Co4Ni (Immm) by PBEsol+DMFT -> Sommerfeld coefficient γ 68.70 mJ/(mol K²)
Hf4RuRh (P4/mmm) by PBEsol+DMFT -> Sommerfeld coefficient γ 9.606 mJ/(mol K²)
PtAlSe4 (P2/m) by r2SCAN+rVV10 -> energy above the convex hull 63 meV atom⁻¹, energy of cohesion 4.02 eV/atom, total DOS at the Fermi energy 0.17 per eV per atom, unrenormalized Sommerfeld coefficient γ0 2.40 mJ/(mol K²), ρ 6.85 g/cm3, formation energy per atom including spin-orbit coupling -0.570 eV/atom
Sc3RhIn2GaGe2 (Amm2) by r2SCAN -> energy above the convex hull 30 meV atom⁻¹, energy of cohesion 4.40 eV/atom, total DOS at the Fermi energy 0.31 per eV per atom, unrenormalized Sommerfeld coefficient γ0 6.57 mJ/(mol K²), ρ 6.65 g/cm3
Np2Rh2In (P4/mbm) by r2SCAN -> energy above the convex hull 0.0 meV atom⁻¹, energy of cohesion 5.09 eV/atom, total DOS at the Fermi energy 0.76 per eV per atom, unrenormalized Sommerfeld coefficient γ0 9.00 mJ/(mol K²), ρ 12.32 g/cm3, formation energy per atom including spin-orbit coupling -0.667 eV/atom
Ti5InSb2 (I4/mcm) by r2SCAN, quasi-harmonic to first order, at constant pressure, with the electrons' part, if any -> r2SCAN-calculated heat capacity Cp at 300 K 194.4 J/(mol K)
Hf2VGe2 (P4/mbm) by PBEsol+DMFT -> Sommerfeld coefficient γ 7.430 mJ/(mol K²)
Ti2FeIr2PtAl2 (P-4m2) by PBEsol+DMFT -> Sommerfeld coefficient γ 10.648 mJ/(mol K²)
Ag2MnCr2S6 (C2/m) by r2SCAN -> S_vib(50 K) 47 J/(mol K), S_vib(100 K) 111 J/(mol K), S_vib(200 K) 231 J/(mol K), S_vib(298 K) 323 J/(mol K), S_vib(600 K) 503 J/(mol K), S_vib(1000 K) 640 J/(mol K)
Nb6CoPt (Pm-3) by PBEsol+DMFT -> Sommerfeld coefficient γ 23.544 mJ/(mol K²)
AgGaSeS (I2_12_12_1) by r2SCAN -> S_vib(50 K) 28.0 J/(mol K), S_vib(100 K) 62.8 J/(mol K), S_vib(200 K) 115.2 J/(mol K), S_vib(298 K) 151.2 J/(mol K), S_vib(600 K) 218.4 J/(mol K), S_vib(1000 K) 268.8 J/(mol K)
Ba2SbO5 (Pnma) by r2SCAN -> energy above the convex hull 104 meV atom⁻¹, energy of cohesion 4.85 eV/atom, total DOS at the Fermi energy 0.47 per eV per atom, unrenormalized Sommerfeld coefficient γ0 8.80 mJ/(mol K²), ρ 6.26 g/cm3, formation energy per atom including spin-orbit coupling -2.242 eV/atom